With r²SCAN, we obtain for CrCoIr6 in P-6m2 (remark: metallic, and in good metals electrons carry most of the heat) a bulk over shear modulus of 1.97, a longitudinal sound speed of 5.21 km/s, a transverse sound speed of 2.87 km/s, a mean sound speed of 3.19 km/s, a Debye temperature of 398 K and a minimum lattice thermal conductivity of 1.1 W/(m K).